First-principles data

crystal & space group & system & theory & remark & result \\
\hline
CuSn(NH₃)₂(OH)₆ & P-1, no. 2 & - & r2SCAN+rVV10 & - & vibrational free energy (50 K) 207 meV/atom; vibrational free energy (100 K) 206 meV/atom; vibrational free energy (200 K) 201 meV/atom; vibrational free energy (298 K) 191 meV/atom; vibrational free energy (600 K) 137 meV/atom; vibrational free energy (1000 K) 27 meV/atom \\
MnPuCl₅ & C2/c, no. 15 & - & r2SCAN+U+rVV10 & - & sizes of spin moments (with spin-orbit coupling, Mn) 4.35 μB; sizes of spin moments (with spin-orbit coupling, Pu) 4.56 μB; net spin moment (with spin-orbit coupling) 9.85 μB per formula unit \\
ScSi deposited on Si(001) & - & - & r2SCAN with HSE06 band edges & this method failed its lab check & electron barrier 0.26 eV; hole barrier 0.86 eV \\
Ta₁₃Sn₃ & Amm2, no. 38 & - & r2SCAN meta-GGA & - & states at the Fermi level 0.71 per eV per atom \\
Ga2O2(SeO3) & P21/c & - & r2SCAN+rVV10 & - & formation energy -1.60 eV/atom \\
InGa4AlP6 & Pmm2 & neutral Al-on-Ga antisite (site 4 of 4), 24-atom cell & r2SCAN meta-GGA & - & mean outward shift of the defect site's first shell of neighbours 0.001 Å; largest shift of a host atom 0.004 Å \\
LaAsS & Pnma, no. 62 & - & HSE06 + SOC & - & undoped Seebeck coefficient (a, 300 K) 63 μV/K; undoped Seebeck coefficient (a, 600 K) 29 μV/K; undoped Seebeck coefficient (a, 900 K) -60 μV/K; undoped Seebeck coefficient (b, 300 K) -44 μV/K; undoped Seebeck coefficient (b, 600 K) -51 μV/K; undoped Seebeck coefficient (b, 900 K) -50 μV/K \\
Co₃GaC & Pm-3m, no. 221 & - & r2SCAN meta-GGA & - & largest atomic moment 0.99 μB; magnetisation 0.65 T; size of the spin polarisation at Fermi level 2 %; lead of parallel spins over the best other order 17 meV per magnetic atom \\
Pt₇Ag₃ & Amm2, no. 38 & - & r2SCAN meta-GGA & - & resistivity times mean free path along worst axis 20.5 ×10⁻¹⁶ Ω m² \\
amorphous Zr₀.₈Ta₀.₂O₂.₁/4H-SiC interface & - & - & r2SCAN with hybrid band edges & a learned potential made the glass; this method failed a lab check: barrier for electrons & electron barrier 0.253 eV \\
La₃CoGa₃Ge₂ & P-62m, no. 189 & - & r2SCAN meta-GGA & - & mean interband ε2 from 800 to 2500 nm 21 \\
YCu₄Al & Cmmm, no. 65 & - & r2SCAN meta-GGA & - & density 6.80 g/cm³; energy above competing phases -9 meV/atom; cohesive energy 4.21 eV/atom; states at Fermi level 0.46 per eV per atom \\